Simulation summary

Q: What does r²SCAN+rVV10 give for AsO<sub>4</sub>Rh (I4<sub>1</sub>md, no. 109)?
A: The magnetic moment is 0.00 μB/formula unit.

Task: estimate the DFT (r2SCAN) result for Ti3Co2Cu (P4/mmm).
Answer: total magnetic moment 1.08 μB/formula unit

Q: What does DFT (r2SCAN) give for Al<sub>23</sub>Ce<sub>4</sub>Ni<sub>6</sub> (C2/m, no. 12)?
A: The magnetic moment per formula unit is 0.00 μB.

Q: What does DFT (r2SCAN) give for H<sub>2</sub>K<sub>2</sub>MnN<sub>2</sub> (Ibam, no. 72)?
A: The net magnetic moment is 0.00 μB per formula unit.

Q: What does r²SCAN+U give for O<sub>3</sub>Ti<sub>2</sub> (Ibca, no. 73)?
A: The net moment is 2.0 μB per formula unit.

Q: What does r²SCAN+rVV10 give for Cl<sub>6</sub>Gd<sub>3</sub>N (P-1, no. 2) (remark: the magnetic order is undecided)?
A: The total magnetic moment is 0.00 μB/formula unit.

Task: estimate the DFT (r2SCAN) result for Br<sub>5</sub>K<sub>2</sub>Ni (I4mm, no. 107) (remark: another spin order may be lower).
Answer: magnetic moment per formula unit 1.00 μB

Task: estimate the r²SCAN+U result for FeIn<sub>2</sub>LiO<sub>5</sub> (P3m1, no. 156).
Answer: magnetic moment 0.00 μB/formula unit

Task: estimate the DFT (PBEsol) result for YPtSbO6 (P312).
Answer: net magnetic moment per formula unit 0.00 μB

Q: What does r²SCAN+rVV10 give for Cs<sub>3</sub>I<sub>9</sub>Sb<sub>2</sub> (R3m, no. 160)?
A: The magnetic moment is 0.00 μB/formula unit.

Task: estimate the DFT (r2SCAN) result for CoFe<sub>3</sub>Lu<sub>2</sub> (Pmna, no. 53).
Answer: magnetic moment 7.0 μB per formula unit

Task: estimate the DFT (r2SCAN) result for AlTi (Pmma, no. 51).
Answer: total magnetic moment 0.00 μB per formula unit

Q: What does hybrid DFT (HSE06) give for AsCrOSi (P4/nmm, no. 129)?
A: The total spin moment per formula unit is 0.00 μB.

Task: estimate the DFT (r2SCAN) result for PSc<sub>3</sub> (Cmcm, no. 63).
Answer: net magnetic moment 0.00 μB per formula unit

Task: estimate the DFT (r2SCAN) result for InPd<sub>2</sub>Tb<sub>2</sub> (P4/mbm, no. 127) (remark: 4f moments left out).
Answer: total spin moment 0.00 μB per formula unit

Q: What does r²SCAN+rVV10 give for Ag<sub>5</sub>S<sub>4</sub>Sb (Cmc2<sub>1</sub>, no. 36)?
A: The magnetic moment is 0.00 μB/formula unit.

Task: estimate the r²SCAN+rVV10 result for KSbSr (P6<sub>3</sub>/mmc, no. 194).
Answer: total spin moment per formula unit 0.00 μB

Task: estimate the PBE+U result for Li2Cr3TeO8 (P63mc) (remark: another spin order may be lower).
Answer: magnetic moment 8.06 μB per formula unit

Q: What does r²SCAN+rVV10 give for Cl<sub>2</sub>Te<sub>2</sub>U (C2/m, no. 12)?
A: The net moment per formula unit is 0.00 μB.

Q: What does WC give for Co<sub>3</sub>Sb<sub>4</sub>Sr<sub>2</sub> (P-4m2, no. 115) (remark: doubtful; another spin order may be lower)?
A: The total magnetic moment is 2.04 μB per formula unit.

Q: What does r²SCAN+rVV10 give for MnPS<sub>4</sub> (C2/m, no. 12) (remark: other calculations of this phase find no net moment)?
A: The net moment is 4.00 μB per formula unit.

Q: What does DFT (PBE) give for AlFeH<sub>6</sub>Na (F-43m, no. 216)?
A: The net magnetic moment per formula unit is 0.00 μB.

Task: estimate the r²SCAN+rVV10 result for Li2PbSnTe3 (R-3m).
Answer: magnetic moment 0.00 μB/formula unit

Task: estimate the DFT (r2SCAN) result for Ge<sub>3</sub>Pt<sub>4</sub>SbTi<sub>4</sub> (P-43m, no. 215) (remark: the magnetic order is undecided).
Answer: magnetic moment 0.99 μB/formula unit